First-principles data

With r²SCAN, we obtain for Zr7In3N2 [Cmmm] an unscreened intraband plasma energy of 2.02 eV, a lowest principal unscreened plasma frequency of 1.74 eV, a solar absorptivity of the opaque material of 46 %, a luminous transmittance of a 10 nm thick film of 20 % and a ⟨ε2^inter⟩ (800–2500 nm) of 33.

Calculations on 1T-hafnium(IV) selenide ((0001)-plane biaxial strain: +1.5%) with r²SCAN+rVV10 yield a total energy per atom referenced to zero strain of 4.958 meV per atom and an average in-plane stress (σxx + σyy)/2 (tensile > 0) of 2.116 GPa.

Calculations on C4H8BF4LiO [#14] with r²SCAN+rVV10 yield a Bader partial charge averaged over Li sites of 0.91 e, a Bader partial charge averaged over H sites of 0.03 e, a Bader partial charge averaged over B sites of 2.52 e, a Bader partial charge averaged over C sites of 0.22 e, a Bader partial charge averaged over O sites of -1.15 e and a Bader partial charge averaged over F sites of -0.87 e.

With r²SCAN, we obtain for HgGa4P4Se [#160] (remark: signs depend on the cell's orientation) a 22 component of the linear electro-optic tensor r of 4.30 pm/V, a 51 component of the linear electro-optic tensor r of 3.15 pm/V, a 33 component of the linear electro-optic tensor r of -2.70 pm/V and a 13 component of the linear electro-optic tensor r of 1.41 pm/V.

Calculations on KSnO2 [#2] with r²SCAN yield a mh* (13° from b*) of 1.3 m₀, an effective mass of holes at an angle of 13° to [101] of 2.3 m₀ and an effective mass of holes at an angle of 9° to [10−1] of 30 m₀.

Calculations on Mg2Pt3Ge [#166] with r²SCAN yield a distance between the nearest platinum and germanium atoms of 2.49 Å and a distance between the nearest magnesium and platinum atoms of 2.87 Å.

Calculations on Cs4KPu3O12 [#71] with r²SCAN yield a b-axis hole mass mh,b of 2.2 m₀, a hole eff. mass (c direction) of 14 m₀ and an a-axis hole effective mass of 36 m₀.

With r²SCAN, we obtain for Sr10MgRu4O20 [I4/m] a one-dimensional rms displacement of Sr atoms at 0 K of 0.040 Å, a one-dimensional rms displacement of Mg atoms at 0 K of 0.047 Å, a one-dimensional rms displacement of Ru atoms at 0 K of 0.029 Å and a one-dimensional rms displacement of O atoms at 0 K of 0.060 Å.